DFT results

amorphous SiO2/largely crystalline HfO2 with an oxide layer of 75% Ba and 25% Ag / r2SCAN meta-GGA (remark: a learned potential made the glass) / threshold shift -1.365 V / added thickness 2.833 Å / energy per cation from its crystalline oxide -1.152 eV